Calculated properties

r2SCAN+SOC run on TlRb2NaCl6 [R-3] finished: energy of formation = -1.71 eV per atom
r2SCAN+rVV10 run on La5GeS5 [C2/m] finished: energy of formation = -2.18 eV per atom
r2SCAN+rVV10 run on Ti2Tl6O6S [Pmmn] finished: energy of formation = -1.73 eV per atom
DFT-r2SCAN run on Al2Cu3PdHf2 [P-4m2] finished: energy of formation = -0.49 eV per atom
r2SCAN+rVV10 run on CeLi2Br6 [P-31m] finished: energy of formation = -1.75 eV per atom
r2SCAN+rVV10 run on Au3SbSe4 [P-1] finished: energy of formation = -0.13 eV per atom
DFT-PBEsol run on MoWTi2C4 [P2/m] finished: energy of formation = -0.53 eV per atom
DFT-PBEsol run on HgMnI2 [C2/m] finished: energy of formation = -0.33 eV per atom
BEEF-vdW, with its ensemble's spread run on D022 Al3Nb finished: energy of formation = -0.44 eV per atom
DFT-r2SCAN run on Co21B6Sb2 [Fm-3m] finished: energy of formation = -0.08 eV per atom
DFT-r2SCAN run on Sn8Co2Ba [Cccm] finished: energy of formation = -0.15 eV per atom
revTPSS run on GeSi11 [P31m] (remark: doubtful: it includes the strain energy of another functional's geometry) finished: energy of formation = 0.01 eV per atom
DFT-r2SCAN run on HfZrCo [Ima2] finished: energy of formation = -0.18 eV per atom
optB88-vdW run on PdLaAs2 [R-3m] (remark: doubtful: it includes the strain energy of another functional's geometry) finished: energy of formation = -0.74 eV per atom
DFT-r2SCAN run on Ti2ScSb [Cmcm] finished: energy of formation = -0.64 eV per atom
r2SCAN+U run on Mo2MnKO8 [P-1] finished: energy of formation = -2.04 eV per atom
DFT-r2SCAN run on Au2Pd [C2/m] finished: energy of formation = -0.10 eV per atom
r2SCAN+D3(BJ) run on α-Nb3Br8 finished: energy of formation = -1.30 eV per atom
DFT-r2SCAN run on Sn5In2V3 [P6/mmm] finished: energy of formation = 0.10 eV per atom
r2SCAN+U run on VBe4O5 [P3m1] finished: energy of formation = -2.73 eV per atom
r2SCAN+U run on V5P6O24Te [P1] finished: energy of formation = -2.37 eV per atom
DFT-r2SCAN run on Gd3Bi5O12 [I-43m] finished: energy of formation = -2.24 eV per atom
DFT-PBEsol run on Pt6TiHg [P4/mmm] finished: energy of formation = -0.50 eV per atom
r2SCAN+rVV10 run on PbBa5P2 [I4/mcm] finished: energy of formation = -1.07 eV per atom